PBEsol predicts that the Ta-W-Nb compound Ta<sub>2</sub>W<sub>3</sub>Nb<sub>2</sub> (R-3m) has a density of states N(E) averaged over approximately E<sub>F</sub> ± 0.2 eV of 0.820 states/eV per atom, a G<sub>VRH</sub> of 69.24 GPa, a VRH Young's modulus of 189.9 GPa, a C<sub>11</sub> of 336.7 GPa, a C<sub>12</sub> of 195.3 GPa and a C<sub>13</sub> of 208.9 GPa.
PBEsol predicts that PbIn2Te4 (I422) (on the lattice of BaIn2Te4) has a conduction-band effective mass of 0.16 m0.
r2SCAN+rVV10 predicts that cubic Si (100)/trigonal La<sub>2</sub>O<sub>2</sub>Se (01-11) has a work of separation (WoS) of 1.14 J/m2, a minimum distance across the interface d<sub>min</sub> of 1.70 angstrom and an interfacial dipole of 2.04 eV.
r²SCAN predicts that the Eu-Ag-In compound EuAg<sub>4</sub>In<sub>8</sub> (I4/mmm) has a minimum Ag–In interatomic distance of 2.93 angstrom and a minimum Eu–In interatomic distance of 3.47 angstrom.
r²SCAN gives Ge→In substitution at the TiGe<sub>2</sub>(010)/Ge(001) junction interface (1.24·10¹⁴ at./cm²) (remark: the Fermi level reaches a band edge; an idealized interface; this method failed its lab check) an electron SBH of 0.38 eV and a hole barrier height of -0.03 eV.
PBEsol predicts that TiGeTe<sub>4</sub> (P2<sub>1</sub>2<sub>1</sub>2) has a ΔH<sub>f</sub> of -0.28 eV per atom.
B3LYP gives chiolite (Al<sub>3</sub>Na<sub>5</sub>F<sub>14</sub>) a calculated band-gap energy of 9.11 eV.
r2SCAN+rVV10 shifted to the HSE06 gap predicts that Cs2ReI2Cl4 (I4/mmm) has a direct optical absorption onset E<sub>onset</sub> at 1 μm⁻¹ of 2.92 eV, a calculated optical absorption onset relative to E<sub>g</sub> of 0.11 eV, a direct optical absorption onset E<sub>onset</sub> at 10 μm⁻¹ of 2.96 eV, an α at 589 nm (direct transitions only) of 0.00 per μm and a maximum theoretical PV efficiency for a 0.5-micrometer-thick absorber (direct absorption only) of 4.9 %.
r2SCAN+rVV10 gives sanguite (CuKCl<sub>3</sub>) (P2<sub>1</sub>/c) a stiffness matrix element C<sub>11</sub> of 27.6 GPa, a stiffness matrix element C<sub>12</sub> of 10.3 GPa, a stiffness matrix element C<sub>13</sub> of 12.4 GPa, a stiffness matrix element C<sub>22</sub> of 38.3 GPa, a stiffness matrix element C<sub>23</sub> of 15.7 GPa and a stiffness matrix element C<sub>33</sub> of 64.2 GPa.
r2SCAN+rVV10 predicts that potassium europium copper telluride (KEuCu<sub>2</sub>Te<sub>4</sub>) (P4mm) has an occupied Cu 3d band center relative to the Fermi level of -2.47 eV, a Te 5s PDOS per atom integrated over occupied states of 1.8, an occupied Te 5s band center relative to the Fermi level of -11.59 eV, a Te 5p PDOS per atom integrated over occupied states of 4.5 and an occupied Te 5p band center relative to the Fermi level of -3.23 eV.
r²SCAN predicts that Sr2CuTiSe5 (Cmc21) has an absolute value of eQV_zz/h at the titanium nucleus of 21.6 MHz and a highest nuclear quadrupole resonance frequency of titanium of 4.61 MHz.
r2SCAN+rVV10 shifted to the HSE06 gap predicts that SnSi<sub>2</sub>Te<sub>6</sub> (C2/c) has a n<sub>a</sub>(589 nm) of 3.72, a refractive index n along [010] at λ = 589 nm of 3.96 and an index of refraction at 589 nm for light polarized perpendicular to the ab-plane of 4.41.